| compound | space group | system | functional | remark | result |
|---|---|---|---|---|---|
| Bi2LaInO6 | R3 | - | MACE-MPA-0+D3(BJ) (machine-learned potential) | - | shear modulus (Hill average) 16.73 GPa; Young's modulus (Hill average) 47.07 GPa; elastic constant C11 131.0 GPa; elastic constant C12 110.2 GPa; elastic constant C13 56.53 GPa; elastic constant C33 92.34 GPa |
| orthorhombic SnSi5 | Imm2, No. 44 | - | DFT-PBEsol | - | shear modulus (Hill average) 51.79 GPa; Young's modulus (Hill average) 128.2 GPa; Poisson's ratio (Hill average) 0.238; Vickers hardness (empirical estimate) 7.820 GPa; longitudinal speed of sound in a polycrystal 6.808 km/s |
| monoclinic LaSbO4 | C2/c, No. 15 | - | PET-OMat-S+D3(BJ) (machine-learned potential) | doubtful | shear modulus (Hill average) 35.15 GPa; Young's modulus (Hill average) 95.72 GPa; Poisson's ratio (Hill average) 0.362; longitudinal speed of sound in a polycrystal 5.089 km/s; transverse speed of sound in a polycrystal 2.369 km/s; elastic Debye temperature 326.9 K |
| rhombohedral BaSc2Ni9 | R-3m, No. 166 | - | DFT-r2SCAN | doubtful | shear modulus (Hill average) 50.93 GPa; Young's modulus (Hill average) 135.6 GPa; elastic constant C11 197.8 GPa; elastic constant C12 102.8 GPa; elastic constant C13 92.63 GPa; elastic constant C33 234.4 GPa |
| Ca2LaInS4 | P2/m | - | MACE-MPA-0+D3(BJ) (machine-learned potential) | - | shear modulus (Hill average) 25.35 GPa; Young's modulus (Hill average) 62.69 GPa; highest zone-centre vibration of the computed cell 247.9 cm⁻¹; Poisson's ratio (Hill average) 0.236; longitudinal speed of sound in a polycrystal 4.325 km/s; transverse speed of sound in a polycrystal 2.541 km/s |
| monoclinic Ca2Ag2PbSn3 | Cm, No. 8 | at p = 0.5 GPa | SevenNet-l3i5 (machine-learned potential) | - | shear modulus (Hill average) 9.49 GPa; Young's modulus (Hill average) 26.72 GPa; Poisson's ratio (Hill average) 0.408; longitudinal speed of sound in a polycrystal 2.983 km/s; transverse speed of sound in a polycrystal 1.178 km/s; elastic Debye temperature 134.0 K |
| orthorhombic La2InGe | Amm2, No. 38 | - | PET-OMat-S (machine-learned potential) | - | shear modulus (Hill average) 26.35 GPa; Young's modulus (Hill average) 67.39 GPa; Poisson's ratio (Hill average) 0.279; longitudinal speed of sound in a polycrystal 3.656 km/s; transverse speed of sound in a polycrystal 2.024 km/s; elastic Debye temperature 216.0 K |
| tetragonal TiSi5Mo2Ru4 | I4/mmm, No. 139 | - | SevenNet-0 (machine-learned potential) | - | shear modulus (Hill average) 61.45 GPa; Young's modulus (Hill average) 170.3 GPa; highest zone-centre vibration of the computed cell 330.4 cm⁻¹; energy of mixing from Ti3MoRu2 and Si3MoRu2 in the P4/mmm structure -79.35 meV/atom; Poisson's ratio (Hill average) 0.385; longitudinal speed of sound in a polycrystal 6.348 km/s |
| monoclinic ZrTi2NiSi4 | Pm, No. 6 | - | PET-OMat-S (machine-learned potential) | - | shear modulus (Hill average) 60.85 GPa; Young's modulus (Hill average) 159.5 GPa; Poisson's ratio (Hill average) 0.311 |
| cubic NbPtCu4 | F-43m, No. 216 | - | MACE-MPA-0 (machine-learned potential) | - | shear modulus (Hill average) 82.40 GPa; Young's modulus (Hill average) 217.4 GPa; elastic constant C11 320.7 GPa; elastic constant C12 140.7 GPa; elastic constant C44 77.68 GPa; Poisson's ratio (Hill average) 0.319 |
| monoclinic ordered Hf3.5Zr0.5SiC2 | Cm, No. 8 | - | PET-MAD-S 1.6 (machine-learned potential) | - | shear modulus (Hill average) 113.3 GPa; Young's modulus (Hill average) 276.7 GPa; highest zone-centre vibration of the computed cell 606.5 cm⁻¹; energy of mixing from Zr4SiC2 and Hf4SiC2 in the Cmcm structure 6.841 meV/atom; Poisson's ratio (Hill average) 0.221; longitudinal speed of sound in a polycrystal 5.327 km/s |
| hexagonal TaIr3Al2 | P6_3/mmc, No. 194 | - | PET-OMAD-S (machine-learned potential) | - | shear modulus (Hill average) 104.7 GPa; Young's modulus (Hill average) 274.1 GPa; elastic constant C11 408.0 GPa; elastic constant C12 186.9 GPa; elastic constant C13 155.1 GPa; elastic constant C33 357.0 GPa |